SmMgGa in P6̄2m
functional: r2SCAN
shear modulus: 48.0 GPa
Young's modulus: 114 GPa
Poisson ratio: 0.19
density: 5.77 g/cm³
hydrostatic bulk modulus: 61.7 GPa
universal anisotropy index: 0.32

monoclinic potassium chromium trifluoride
functional: r2SCAN+U
gap slope with pressure: -53.4 meV/GPa
calculated gap slope with log volume: 2.93 eV
calculated least direct gap slope with log volume: 2.88 eV
log moment slope with log volume: 0.04
hydrostatic bulk modulus: 54.7 GPa

La6In2Sb in P-62m, (10-10) surface, 15.1 Å film
functional: r2SCAN
surface energy: 0.88 J/m²

ScRuGa₃ in Pm3̄m
functional: r2SCAN
resistivity rise at 300 K: 0.36 % per K
resistivity at 77 K: 4.9 μΩ cm
resistivity of 8nm wire along best of three axes at 300 K: 61 μΩ cm
current weighted mean free path at 300 K: 8.2 nm
Drude lifetime at 300 K: 13 fs
electronic thermal conductivity by Wiedemann Franz at 300 K: 25 W/(m K)

4H-silicon carbide, complex of an O interstitial defect and Ga substituting for Si
functional: HSE06
metastable transition level above valence band (-2/-3): 1.98 eV
metastable transition level below conduction band (-2/-3): 1.16 eV

KTaSiS5 in P-1
functional: r2SCAN
shear modulus: 12.7 GPa
Young's modulus: 31.8 GPa
Poisson ratio: 0.25
density: 3.46 g/cm³
hydrostatic bulk modulus: 17.1 GPa
universal anisotropy index: 3.8

KHgRhCl6 in P-31c
functional: r2SCAN+rVV10
field gradient Vzz (Cl): 16.5 ×10²¹ V/m²
field gradient's asymmetry (Cl): 0.85
quadrupole coupling size (Cl): 32.7 MHz
highest NQR line (Cl): 18.2 MHz

CaMnN₃ in Cmcm
functional: r2SCAN
unscreened plasma energy of free electrons: 2.30 eV
least unscreened plasma energy over polarisations: 0.96 eV
lowest plasmon: 5.47 eV
sunlight absorbed by an opaque piece: 54 %
daylight through a 10 nm film: 32 %
width of hyperbolic range: 0.00 eV

CuScSb₂S₅ in Cmc2₁, H interstitial defect, in the growth that favours it most
functional: r2SCAN+rVV10 with HSE06 band edges
formation energy with Fermi level at valence band top (charge +1): 0.48 eV
formation energy with Fermi level at valence band top (charge -1): 2.52 eV

Cs₃LuSb₂O₆ in P3̄m1
functional: r2SCAN
energy above hull: 0.0 meV/atom
cohesive energy: 4.48 eV/atom
density: 5.78 g/cm³
formation energy with spin-orbit coupling: -2.102 eV/atom

MgNbCo₂ in Fm3̄m
functional: r2SCAN
calculated band gap: 0.00 eV

Pd₆GaSb₂ in P6̄2m
functional: r2SCAN
interband ε2 (3 eV): 11
interband ε2 (5 eV): 6.9

CaHfGeO₅ in C2/c
functional: r2SCAN
volume: 13.3 Å³ per atom

SrRhGa₄ in Pmma
functional: r2SCAN
resistivity at 300 K: 33.0 μΩ cm

La₂NiPd₄As₃ in P4̄m2
functional: r2SCAN
energy of formation: -0.89 eV per atom

Pt₉AuSn₂ in P4/mmm
functional: PBEsol
volume: 15.9 Å³ per atom

Ag₂Rh₂TiS₆ in C2/m
functional: r2SCAN with spin–orbit coupling
r2SCAN gap with the coupling: 0.56 eV

Fm3̄m Ir(100) on a P4/mmm TiAl(001) substrate, coincidence cell 4
functional: r2SCAN+rVV10
work of separation: 7.83 J/m²
shortest distance across: 2.63 Å
contact potential: 1.01 eV

Ra₂Mn(OH)₆ in P2₁/c
functional: r2SCAN+U
electron mass (along b): 0.37 m_e
electron mass (at 5° from a): 0.38 m_e
electron mass (at 5° from the normal to the ab plane): 0.39 m_e

NbTa₂C₂ in R3̄m
functional: SG4
volume: 12.6 Å³ per atom

Sr₂NiPt₃Si₄ in P4̄m2
functional: r2SCAN
unscreened plasma energy of free electrons: 4.67 eV
least unscreened plasma energy over polarisations: 2.83 eV
lowest plasmon: 16.23 eV
plasmonic quality −ε1/ε2 at 633 nm: 0.63
sunlight absorbed by an opaque piece: 36 %
daylight through a 10 nm film: 38 %

Ti₂MnAu₉ in P4/mmm
functional: PBEsol
remark: without LO-TO splitting
top optical phonon: 195 cm⁻¹

ordered W₀.₇₅Mo₀.₂₅Te₀.₅Se₀.₅S in P3m1
functional: r2SCAN+rVV10
permittivity at 633 nm (ε1): 17
permittivity at 633 nm (ε2): 7.8

ZnSn₂Se₃ in Immm
functional: r2SCAN
calculated band gap: 0.00 eV

ordered VSe₀.₇₅S₁.₂₅ in Cm
functional: HSE06+D3(BJ)
volume: 18.0 Å³ per atom

Ag₇Ge in Fm3̄m, +1% biaxial strain in the (001) plane, other dimensions held
functional: HSE06
density of states within about 0.2 eV of the Fermi level: 0.310 states/eV per atom

TlHfH2Cl8 in C2/m
functional: r2SCAN+rVV10
field gradient Vzz (Tl): 13.5 ×10²¹ V/m²
field gradient's asymmetry (Tl): 0.81
field gradient Vzz (Hf): -12.6 ×10²¹ V/m²
field gradient's asymmetry (Hf): 0.15
quadrupole coupling size (Hf): 1024 MHz
highest NQR line (Hf): 219 MHz

KCu(SO4)2 in P-1
functional: r2SCAN
mean electron mass: 12.00 electron masses

ScPd₇Ge₂ in I4/mmm
functional: r2SCAN
states at the Fermi level: 0.30 per eV per atom

Zr₃SSe₃Te₂ in P3m1, +1.2% biaxial strain in the (0001) plane
functional: MS-B86bl
density of states within about 0.2 eV of the Fermi level: 0.184 states/eV per atom

NaCrTiS4 in Cm, at 2.5 GPa
functional: HLE17
largest spin moment on one atom: 3.250 μB

monolayer SnS stacked on monolayer ZrNI
functional: r2SCAN+rVV10
binding energy: 16.3 meV/Å²
spacing: 3.59 Å
interface dipole: 0.122 eV